With PBEsol, we obtain for Mo3Hf2Ta3C8 [P2/m] a volume of the unit cell (Z = 1) of 174.3 Å³.

With r2SCAN, we obtain for ThPt2Si2 [P4/nmm] a volume of the unit cell (10 atoms) of 179.2 Å³.